Computed values

| compound | symmetry | method | volume [Å³/atom] |
|---|---|---|---|
| Dy-Ni-Pb compound Dy5NiPb3 | P63/mcm | r2SCAN | 26.7 |